formula, space group, method, result
O5 Se1 Ti1, No. 62, r²SCAN, volume of the unit cell 417.8 Å³; number of atoms in the cell 28
SnCl4, P-43m, r2SCAN+rVV10, volume of the unit cell (Z = 1) 147.9 Å³; volume per atom 29.58 Å³
Ca1 Cd1 Ge1, No. 189, r²SCAN, cell volume 206.4 Å³; number of formula units Z 3; volume per atom 22.93 Å³
In1 Li1 O4 Zn2, No. 121, optB88-vdW, unit cell volume (16 atoms) 204.2 Å³